First-principles data

At the HSE06 level, tetragonal SrCdO2 in P4/mmm, No. 123 shows a volume of the conventional unit cell (Z = 1) of 60.10 Å³. At the optB88-vdW level, CsRb4CuSb2 in R-3m shows a volume of the conventional unit cell (hexagonal axes, 24 atoms) of 947.6 Å³. At the r2SCAN level, monoclinic LaY2GaO6 in P21, No. 4 shows a volume of the conventional unit cell of 287.4 Å³ and a number of formula units Z of 2. At the PBEsol level, rhombohedral Na3PS3 in R3m, No. 160 shows a volume of the conventional unit cell (hexagonal axes) of 450.4 Å³, a number of atoms in the cell of 21 and a volume per atom of 21.45 Å³. According to r2SCAN, monoclinic Ni3Sn4 in C2/m, No. 12 has a volume of the conventional unit cell of 248.4 Å³ and a number of atoms in the cell of 14. At the r2SCAN level, tetragonal LaZnAl3 in I-4m2, No. 119 shows a volume of the conventional unit cell (10 atoms) of 206.6 Å³ and a volume per atom of 20.66 Å³. At the r2SCAN level, Er2Al3Ge4 in Cmce shows a volume of the conventional unit cell of 679.7 Å³ and a number of formula units Z of 4. At the r2SCAN level, monoclinic Na3CrPu2Se6 in C2/m, No. 12 shows a volume of the conventional unit cell (24 atoms) of 600.2 Å³. At the MACE-MPA-0 (machine-learned potential) level, cubic CuAl3 in Pm-3m, No. 221 shows a volume of the conventional unit cell of 59.95 Å³ and a number of atoms in the cell of 4. According to r2SCAN+D3(BJ)-ATM, WC-type zirconium monosulfide has a volume of the conventional unit cell of 35.43 Å³, a number of atoms in the cell of 2 and a volume per atom of 17.71 Å³. At the r2SCAN level, Pb3ZnSe3Te in R3m shows a volume of the conventional unit cell (hexagonal axes) of 694.4 Å³ and a number of atoms in the cell of 24. At the r2SCAN+rVV10 level, PrCuS2 in P21/c shows a volume of the conventional unit cell of 319.7 Å³ and a number of formula units Z of 4. At the r2SCAN level, CaCuOTe in P4/nmm shows a volume of the conventional unit cell (8 atoms) of 183.8 Å³. According to rigid-ion Morse (force field), trigonal dimagnesium titanate (Mg2TiO4) in P-3m1, No. 164 has a volume of the conventional unit cell (Z = 2) of 165.1 Å³ and a volume per atom of 11.79 Å³. According to rev-vdW-DF2, NiAs-type titanium monoarsenide has a volume of the conventional unit cell of 69.96 Å³ and a number of formula units Z of 2. At the PBEsol+D3 level, cubic Ga3BN4 in P-43m, No. 215 shows a volume of the conventional unit cell (Z = 1) of 79.86 Å³ and a volume per atom of 9.982 Å³.